{"formula": "K2Se3 (100) [Cmc21] grown on InP (110) [F-43m]", "xc": "r2SCAN+rVV10", "work per unit area to separate the interface into two free surfaces [J m-2]": 0.695, "shortest nearest-neighbor distance across the interface [Å]": 2.32, "interface dipole [eV]": -0.0168}